First-principles data

At the PBE level, Ag$_{2}$PdSn intermetallic (Pm) shows a cell volume of 146.3 Å³ and a number of atoms in the cell of 8.
According to PET-OMat-S (machine-learned potential), zircon-type hafnium orthosilicate has a unit cell volume of 263.3 Å³ and a number of formula units Z of 4.
At the r2SCAN level, Ca$_{2}$Rh$_{5}$InSi$_{2}$ (calcium rhodium indium silicide) (P4/mbm) shows a unit cell volume of 330.8 Å³ and a number of atoms in the cell of 20.
At the r2SCAN level, SrCaPt$_{2}$Al$_{6}$ intermetallic (Amm2) shows a unit cell volume of 404.2 Å³, a number of formula units Z of 2 and a volume per atom of 20.21 Å³.
At the MACE-MPA-0+D3(BJ) (machine-learned potential) level, ZnAsSe$_{2}$S (P$\bar{1}$) shows a conventional cell volume of 223.3 Å³ and a number of formula units Z of 2.
According to SCAN0, CdInSbTe (R3m) has a unit-cell volume (hexagonal axes, Z = 3) of 410.9 Å³.
According to r2SCAN, La2Co3CuGe4 (P-4m2) has a unit cell volume of 176.0 Å³ and a number of formula units Z of 1.
At the r2SCAN level, RbCoO$_{3}$ (rubidium cobalt oxide) (P6$_{3}$/mmc) shows a unit cell volume (Z = 2) of 146.9 Å³ and a volume per atom of 14.69 Å³.
According to GFN1-xTB (tight binding), WSSe (R3m) has a unit cell volume (hexagonal axes, Z = 3) of 157.8 Å³.
At the PBE level, InAlAsN (Pmm2) shows a unit cell volume of 75.14 Å³ and a number of atoms in the cell of 4.
According to PET-OMat-S (machine-learned potential), In$_{2}$GaAlAs$_{2}$P$_{2}$ (Pmm2) has a unit-cell volume of 199.5 Å³, a number of formula units Z of 1 and a volume per atom of 24.94 Å³.
At the r2SCAN level, BaLaAlO$_{4}$ (barium lanthanum aluminum oxide) (I4mm) shows a conventional cell volume (Z = 2) of 189.8 Å³ and a volume per atom of 13.56 Å³.
At the r2SCAN+rVV10 level, Nb$_{3}$Se$_{2}$ (niobium selenide) (I4/mmm) shows a volume of the conventional unit cell of 195.6 Å³ and a number of formula units Z of 2.
According to LAK, ScIn$_{5}$B$_{2}$N$_{8}$ (P3m1) has a unit cell volume of 220.2 Å³ and a number of atoms in the cell of 16.
According to r2SCAN, Ba$_{3}$CoS$_{5}$ (barium cobalt sulfide) (I4/mcm) has a unit cell volume of 967.3 Å³ and a number of formula units Z of 4.
According to r2SCAN+D3(BJ), TiPt$_{2}$S$_{6}$ (titanium platinum sulfide) (R$\bar{3}$) has a conventional cell volume (hexagonal axes) of 519.4 Å³ and a number of atoms in the cell of 27.
According to r2SCAN+rVV10, CsTlGeSe$_{2}$S (P$\bar{1}$) has a unit-cell volume of 385.4 Å³ and a number of formula units Z of 2.
According to PBEsol, Ga$_{3}$BP$_{4}$ (Pmm2) has a unit-cell volume of 141.3 Å³, a number of formula units Z of 1 and a volume per atom of 17.67 Å³.
According to PBEsol, In$_{2}$BP$_{2}$As (P3m1) has a unit-cell volume (Z = 1) of 128.7 Å³.
According to PBE+D3(BJ), zinc silicon nitride (P$\bar{6}$m2) has a conventional cell volume of 46.16 Å³, a number of formula units Z of 1 and a volume per atom of 11.54 Å³.
At the LDA level, chromium monocarbide (Fm$\bar{3}$m) (remark: doubtful) shows a unit cell volume (8 atoms) of 64.56 Å³.
At the r2SCAN level, Mg$_{3}$Pt intermetallic (P6$_{3}$cm) shows a unit cell volume of 451.0 Å³ and a number of atoms in the cell of 24.
At the PBE level, rock-salt lead(II) selenide (Fm$\bar{3}$m) shows a unit cell volume of 240.1 Å³ and a number of formula units Z of 4.
According to PET-OMat-S (machine-learned potential), ZnCu4In (F-43m) has a unit cell volume of 340.3 Å³ and a number of atoms in the cell of 24.
At the r2SCAN level, D019 V$_{3}$Sn shows a cell volume V of 123.2 Å³ and a number of formula units Z of 2.
According to r2SCAN+rVV10, ordered MoTe$_{1.5}$Se$_{0.5}$ (P2$_{1}$/m) has a unit cell volume (12 atoms) of 294.4 Å³.
According to r2SCAN, KMgLaWO$_{6}$ (F$\bar{4}$3m) has a unit-cell volume (Z = 4) of 493.1 Å³ and a volume per atom of 12.33 Å³.
According to PBE, CeFe4Al8 (I4/mmm) has a volume of the conventional unit cell (26 atoms) of 385.3 Å³ and a volume per atom of 14.82 Å³.
At the PET-OMat-S (machine-learned potential) level, Cu2AlSb (Pmn21) shows a cell volume V of 135.4 Å³ and a number of formula units Z of 2.
At the PET-OMAD-S (machine-learned potential) level, Sn6SSe2Te3 (C2) shows a volume of the unit cell of 678.9 Å³, a number of formula units Z of 2 and a volume per atom of 28.29 Å³.
At the EAM (force field) level, Au$_{7}$Cu intermetallic (Fmmm) shows a unit cell volume (Z = 4) of 523.7 Å³.
At the r2SCAN+rVV10 level, Ag$_{2}$BaGeSe$_{4}$ (I222) shows a unit cell volume (16 atoms) of 421.8 Å³ and a volume per atom of 26.36 Å³.